Calculated properties

According to r2SCAN, Ba1 Zn5 [Cmcm] has a v$_{F}$,rms of 0.57 ×10⁶ m/s, an electron–phonon coupling-weighted log-average phonon energy ħω_log of 11 meV, a coupling-weighted RMS phonon energy of 14 meV, a λ⟨ω²⟩ of 84 meV², a λ-weighted median phonon energy of 12 meV and a phonon cutoff energy of 30 meV.
At the r2SCAN level, Hf2NbTe2 [I4/mmm] shows a v$_{F}$,rms of 0.52 ×10⁶ m/s, an electron–phonon coupling-weighted log-average phonon energy ħω_log of 13 meV, a coupling-weighted RMS phonon energy of 16 meV, a λ⟨ω²⟩ of 97 meV², a λ-weighted median phonon energy of 15 meV and a phonon cutoff energy of 29 meV.
According to PBEsol with spin–orbit coupling, Al4 Ta2 Zr1 [I4/mmm] has a v$_{F}$,rms of 0.32 ×10⁶ m/s, a total DOS at the Fermi level (both spins) of 0.20 per eV per atom, a λ$_{e}$-ph of 0.14, an electron–phonon transport coupling constant λ$_{tr}$ of 0.14, a median phonon energy weighted by α_tr²F(ω)/ω of 15 meV and a ħω_ph at 50% of cumulative ρ(77 K) of 14 meV.
At the r2SCAN level, Rh2 Sm3 [R$\bar{3}$] shows a v$_{F}$,rms of 0.25 ×10⁶ m/s, an electron–phonon coupling-weighted log-average phonon energy ħω_log of 7.8 meV, a coupling-weighted RMS phonon energy of 9.2 meV, a λ⟨ω²⟩ of 46 meV², a λ-weighted median phonon energy of 7.7 meV and a phonon cutoff energy of 18 meV.